1. ScNi4Al8 (I4/mmm, #139): r2SCAN meta-GGA number of 3d electrons per scandium atom in filled states 2.0, centre of gravity of the occupied Sc 3d states with respect to the Fermi energy -2.16 eV, number of 3d electrons per nickel atom in filled states 8.9, centre of gravity of the occupied Ni 3d states with respect to the Fermi energy -2.49 eV, number of 3p electrons per aluminum atom in filled states 2.3, centre of gravity of the occupied Al 3p states with respect to the Fermi energy -4.20 eV
2. C19H12N2O2S (P-1): r²SCAN+rVV10 number of 2p electrons per carbon atom in filled states 2.8, carbon 2p band centre (filled states only, valence band top at zero) -4.99 eV, number of 1s electrons per hydrogen atom in filled states 0.7, hydrogen 1s band centre (filled states only, valence band top at zero) -6.04 eV, number of 2p electrons per oxygen atom in filled states 4.4, oxygen 2p band centre (filled states only, valence band top at zero) -4.08 eV
3. V2Ni9Cu (P4/mmm, #123): r2SCAN meta-GGA number of 3d electrons per vanadium atom in filled states 3.9, centre of gravity of the occupied V 3d states with respect to the Fermi energy -2.89 eV, number of 3d electrons per nickel atom in filled states 8.8, centre of gravity of the occupied Ni 3d states with respect to the Fermi energy -2.20 eV, number of 3d electrons per copper atom in filled states 9.7, centre of gravity of the occupied Cu 3d states with respect to the Fermi energy -2.77 eV
4. SrRhPtGa2 (I-4m2, #119): r2SCAN meta-GGA number of 4p electrons per gallium atom in filled states 2.3, centre of gravity of the occupied Ga 4p states with respect to the Fermi energy -2.96 eV
5. Ca2Ag6Sn (C2/m, #12): r2SCAN meta-GGA number of 4d electrons per silver atom in filled states 9.9, centre of gravity of the occupied Ag 4d states with respect to the Fermi energy -5.02 eV, number of 5s electrons per tin atom in filled states 1.6, centre of gravity of the occupied Sn 5s states with respect to the Fermi energy -7.70 eV, number of 5p electrons per tin atom in filled states 3.8, centre of gravity of the occupied Sn 5p states with respect to the Fermi energy -2.65 eV
6. Zr3NiIr2Zn3 (P-62m, #189): r2SCAN meta-GGA number of 3d electrons per zinc atom in filled states 9.9, centre of gravity of the occupied Zn 3d states with respect to the Fermi energy -7.24 eV
7. Y3In (Immm, #71): r2SCAN meta-GGA number of 4d electrons per yttrium atom in filled states 2.0, centre of gravity of the occupied Y 4d states with respect to the Fermi energy -1.17 eV, number of 5s electrons per indium atom in filled states 1.2, centre of gravity of the occupied In 5s states with respect to the Fermi energy -5.76 eV, number of 5p electrons per indium atom in filled states 2.5, centre of gravity of the occupied In 5p states with respect to the Fermi energy -1.85 eV
8. 3R-tantalum carbosulfide: r²SCAN+rVV10 number of 5d electrons per tantalum atom in filled states 3.8, number of 2p electrons per carbon atom in filled states 3.4, centre of gravity of the occupied C 2p states with respect to the Fermi energy -5.10 eV, number of 3p electrons per sulfur atom in filled states 4.4, centre of gravity of the occupied S 3p states with respect to the Fermi energy -3.70 eV
9. TlYTe2 (R-3m, #166): r²SCAN+rVV10 number of 5p electrons per tellurium atom in filled states 4.6, tellurium 5p band centre (filled states only, valence band top at zero) -2.76 eV
10. ZrTiRh2Bi2 (Pm, #6): r2SCAN meta-GGA number of 6s electrons per bismuth atom in filled states 1.6, bismuth 6s band centre (filled states only, valence band top at zero) -11.46 eV, number of 6p electrons per bismuth atom in filled states 3.6, bismuth 6p band centre (filled states only, valence band top at zero) -3.26 eV
11. Ba3Ca3Mn2N8 (P212121): r2SCAN meta-GGA number of 5p electrons per barium atom in filled states 5.9, barium 5p band centre (filled states only, valence band top at zero) -13.03 eV, number of 3d electrons per manganese atom in filled states 5.0, manganese 3d band centre (filled states only, valence band top at zero) -4.56 eV, number of 2p electrons per nitrogen atom in filled states 4.4, nitrogen 2p band centre (filled states only, valence band top at zero) -3.19 eV
12. CaNi2Zn2 (I4/mmm, #139): r2SCAN meta-GGA number of 3d electrons per nickel atom in filled states 9.1, centre of gravity of the occupied Ni 3d states with respect to the Fermi energy -1.51 eV, number of 3d electrons per zinc atom in filled states 10, centre of gravity of the occupied Zn 3d states with respect to the Fermi energy -7.21 eV
13. Ta3Si2 (P4/mbm, #127): r2SCAN meta-GGA number of 5d electrons per tantalum atom in filled states 4.2, centre of gravity of the occupied Ta 5d states with respect to the Fermi energy -3.14 eV, number of 3p electrons per silicon atom in filled states 2.9, centre of gravity of the occupied Si 3p states with respect to the Fermi energy -4.75 eV
14. Sr2Au4In3Bi (P-4m2, #115): r2SCAN meta-GGA number of 6s electrons per bismuth atom in filled states 1.8, centre of gravity of the occupied Bi 6s states with respect to the Fermi energy -11.01 eV, number of 6p electrons per bismuth atom in filled states 3.5, centre of gravity of the occupied Bi 6p states with respect to the Fermi energy -3.19 eV
15. FeGe2O4 (Imma): r²SCAN+U number of 2p electrons per oxygen atom in filled states 5.0, oxygen 2p band centre (filled states only, valence band top at zero) -5.22 eV
16. RbVSbI6 (P312, #149): r²SCAN+U+rVV10 number of 4p electrons per rubidium atom in filled states 6.0, rubidium 4p band centre (filled states only, valence band top at zero) -10.67 eV, number of 3d electrons per vanadium atom in filled states 3.7, vanadium 3d band centre (filled states only, valence band top at zero) -0.83 eV, number of 5s electrons per antimony atom in filled states 2.0, antimony 5s band centre (filled states only, valence band top at zero) -8.41 eV